DFT results

## CrNi2Si3 [Pmc21]
r2SCAN results
net spin moment: 0.0 Bohr magnetons per atom